Simulation summary

Task: estimate the PET-OMAD-S (machine-learned potential) result for IrCoSi2 (P21).
Answer: unit cell volume 95.72 Å³ and number of atoms in the cell 8

Task: estimate the r2SCAN result for CeMn2Ge4O12 (P4/nbm).
Answer: cell volume V 473.9 Å³ and number of formula units Z 2